Computed values

## tetragonal Ru4RhAl5 (space group P4/mmm, #123)
r2SCAN meta-GGA results
energy below which phonons contribute half of the electrical resistivity at 77 K: 18 meV

## hexagonal BaPt (space group P63/mmc, #194)
r2SCAN meta-GGA results
energy below which phonons contribute half of the electrical resistivity at 77 K: 7.2 meV

## rhombohedral Zr5C3As2 (space group R-3m, #166)
r2SCAN meta-GGA results
energy below which phonons contribute half of the electrical resistivity at 77 K: 21 meV

## shandite-type Rh3Tl2S2
r2SCAN meta-GGA results
energy below which phonons contribute half of the electrical resistivity at 77 K: 9.6 meV

## CaNi2Si2 (space group I4/mmm)
r2SCAN meta-GGA results
energy below which phonons contribute half of the electrical resistivity at 77 K: 16 meV

## hexagonal Zr5CuBi3 (space group P63/mcm, #193)
r2SCAN meta-GGA results
energy below which phonons contribute half of the electrical resistivity at 77 K: 10 meV

## hexagonal Zr5CSb3 (space group P63/mcm, #193)
r2SCAN meta-GGA results
energy below which phonons contribute half of the electrical resistivity at 77 K: 13 meV

## cubic Nb3Ir (space group Pm-3n, #223)
r2SCAN meta-GGA results
energy below which phonons contribute half of the electrical resistivity at 77 K: 17 meV